wurtzite CuCl (P63mc) / DFT-PBEsol / unit cell volume: 74.19 Å³ / number of atoms in the cell: 4 / volume per atom: 18.55 Å³
RbAsF6 (R-3, rhombohedral) / DFT-r2SCAN / unit cell volume (hexagonal axes, Z = 3): 361.0 Å³ / volume per atom: 15.04 Å³
Ba3SrPt2I2 (Pm, monoclinic) / DFT-PBEsol / unit cell volume: 273.8 Å³ / number of formula units Z: 1
Pb4Zn4S7Se (Cm, monoclinic) / DFT (LDA) / unit cell volume: 729.5 Å³ / number of formula units Z: 2